Ca2H2Te (space group I4/mmm)
functional: r2SCAN+rVV10
total spin moment: 0.00 μB per formula unit

MnCdCl2 (space group C2/m)
functional: HSE
remark: doubtful: it relaxed to a cell whose proportions differ from the given one's by over 8%
total spin moment per formula unit: 0.00 μB

BiNpTe (space group P4/nmm)
functional: r2SCAN+rVV10
magnetic moment per formula unit: 0.00 μB

Ge4Te3S (space group #7)
functional: r2SCAN+rVV10
total magnetization: 0.00 μB per formula unit

Mg2PbI6 (space group #162)
functional: r2SCAN+rVV10
total spin moment: 0.00 μB/formula unit

Y5Te (space group #8)
functional: r²SCAN
magnetic moment per formula unit: 0.03 μB

ZnSn(BO3)2 (space group R-3)
functional: r²SCAN
net magnetic moment: 0.00 μB/formula unit

copper indium sulfide (space group #33)
functional: r2SCAN+rVV10
total spin moment: 0.00 μB per formula unit